[PBEsol+D3] monoclinic ordered Sr2AuAs0.5P0.5 in P2/m, at the lattice parameters of Ba4Au2AsP: calculated electronic band gap = 0.7 eV
[r²SCAN+U] monoclinic Na2CuCl4 (sodium copper chloride) in C2/m: ΔE_hull = 15 meV per atom, ρ_calc = 2.51 g cm⁻³
[WC] hexagonal Mg-Cd-Cu-Al compound MgCdCu3Al in P63mc: volume per atom = 14 Å³/atom
[r²SCAN on a learned potential's paths] tetragonal CdP2Si in I-42d, cadmium diffusion via vacancies, ion charge: 2, path: the easiest: barrier height for migration = 0.77 eV
[GGA-PBEsol] Ti4SnSiC2 in P-6m2: formation energy from the elements = -0.9 eV atom⁻¹
[r²SCAN+U] triclinic Ag2Fe2ZrO5 (silver iron zirconium oxide) in P1: net magnetization = 0.0 Bohr magnetons per atom
[r²SCAN] ScIrAl in Pnma, no spin: ρ_calc = 8.59 g cm⁻³, atomisation energy per atom = 5.95 eV atom⁻¹, N(E_F) = 0.537 per eV per atom
[r²SCAN] tetragonal Sc-Ir-Al compound Sc4Ir3Al16 in P4/mmm: Bader partial charge averaged over Sc sites = 1.40 e, Bader partial charge averaged over Ir sites = -4.92 e, Bader partial charge averaged over Al sites = 0.57 e
[r²SCAN] Ba2IrO4 in I4/mmm: elastic modulus c11 = 223 GPa, elastic modulus c12 = 115 GPa, elastic modulus c13 = 63.6 GPa, elastic modulus c33 = 203 GPa, elastic modulus c44 = 43.1 GPa, elastic modulus c66 = 61.0 GPa
[r²SCAN] orthorhombic ordered GeAs0.5P0.5 in Aem2, m/n superlattice, m = 4, n = 4: volume per atom = 19 Å³/atom
[r²SCAN+rVV10 with HSE06 band edges] trigonal Ca-Mg-Bi compound CaMg2Bi2 in P-3m1, magnesium self-interstitial, under the most favorable growth conditions for the defect (remark: further charges may be stable): defect formation energy with E_F halfway between the VBM and CBM = 1.28 eV
[r²SCAN] triclinic Ca-In compound Ca8In3(001) surface in P-1 (remark: on the first side of (001), next to Ca): r2SCAN activation energy for H2 dissociation from the gas phase = 0.064 eV, TS energy for H2 bond scission calculated with the r2SCAN meta-GGA = 0.06 eV
[r²SCAN shifted to the HSE06 gap with spin–orbit coupling] rhombohedral GeSb2Se4 in R-3m: index of refraction at 589 nm for light polarized perpendicular to the c-axis = 5.26, refractive index at 589 nm for light polarized along c = 6.73
[r²SCAN+rVV10] monoclinic K2InNpBr8 (potassium indium neptunium bromide) in P2/m: effective hole mass 6° away from the [101] direction = 10 mₑ
[r²SCAN+rVV10] tetragonal ordered AlSb0.5As0.5 in P-4m2, temperature: 600 K: median heat-carrier MFP = 130 nm, thermal-conductivity-weighted median phonon group velocity = 2.6 km s⁻¹, τ_median of heat-conducting phonons = 49 ps
[GGA-PBEsol] tetragonal Br4Cs4FrH in I4/m, -1.5% axial strain in the [100] direction (remark: without LO-TO splitting): highest phonon wavenumber at q = 0 (without LO–TO splitting) = 420 cm⁻¹
[r²SCAN+rVV10] Tl2O in R-3m: linear pressure coefficient of E_g = -78.2 meV/GPa, calculated slope of E_g versus the natural logarithm of volume = 2.16 eV, calculated direct band gap deformation potential ∂E_g,dir/∂ln V = 1.54 eV, bulk modulus = 27.6 GPa
[r²SCAN] monoclinic ZrCo2B2 (zirconium cobalt boride) in P21/m: volume per atom = 10 Å³/atom
[r²SCAN with spin–orbit coupling] Ba3SiO5 in P-43m, holes: S (600 K, doping 1e+18 cm⁻³) = 827 uV/K, S (600 K, doping 1e+19 cm⁻³) = 629 uV/K, S (600 K, doping 1e+20 cm⁻³) = 430 uV/K, S (600 K, doping 1e+21 cm⁻³) = 231 uV/K
[r²SCAN] orthorhombic Lu2PdO4 (lutetium palladium oxide) in Cmce: net magnetization = 0.0 Bohr magnetons per atom
[r²SCAN] Zr3Ru2Ir in P4/mmm: density of states at the Fermi energy = 0.43 per eV per atom
[r²SCAN] orthorhombic Nb5O7 (niobium oxide) in Cmmm: ρ_calc = 6.52 g cm⁻³, energy relative to competing phases = 41 meV per atom, atomisation energy per atom = 6.82 eV atom⁻¹, N(E_F) = 0.18 per eV per atom
[r²SCAN+U] rhombohedral Sr2MnPdO6 (strontium manganese palladium oxide) in R-3: formation energy from the elements = -2.1 eV atom⁻¹
[vdW-DF3-opt1] hcp Fe: lowest zone-center optical phonon frequency (negative if imaginary) = 249.7 cm⁻¹
[r²SCAN] orthorhombic Sm-Os compound Sm3Os(001) surface in Pnma, Os-terminated, with Sm beneath: workfunction = 3.1 eV
[r²SCAN] Y2TaIr3 in P63/mmc: mean Y Bader volume = 14.3 Å3, mean Ta Bader volume = 15.2 Å3, mean Ir Bader volume = 22.8 Å3
[rVV10] Hf3Te2 in I4/mmm, +1.5% uniaxial strain along [100]: mean density of states in a window of roughly ±0.2 eV centred on E_F = 0.528 states/eV per atom, ΔE vs. the undeformed cell = 1.327 meV per atom, stress along the uniaxial loading direction (positive for tension) = 1.293 GPa
[r²SCAN+rVV10] P-6m2 LiPd(10-10) on R3m InSe(0001) (remark: this method failed a lab check: work of separation): work of separation = 1.11 J m-2
[r²SCAN] hexagonal Sc-Ni-Cu-Zn compound Sc3NiCu2Zn3 in P-62m: elastic modulus c11 = 147 GPa, elastic modulus c12 = 74.1 GPa, elastic modulus c13 = 94.6 GPa, elastic modulus c33 = 111 GPa, elastic modulus c44 = 51.0 GPa
[r²SCAN] cubic Na-Cd-In compound Na5Cd12In12 in I-43m: ρ_calc = 6.76 g cm⁻³, energy relative to competing phases = 22 meV per atom, atomisation energy per atom = 1.73 eV atom⁻¹, N(E_F) = 0.39 per eV per atom
[r²SCAN] tetragonal Fe-Ni-Pd compound Fe2NiPd in P4/mmm: modulus of elasticity in shear = 75 GPa, E = 199 GPa
[GGA-PBEsol] AlSiCN in P3m1, at 4 GPa (remark: without LO-TO splitting): highest phonon wavenumber at q = 0 (without LO–TO splitting) = 811 cm⁻¹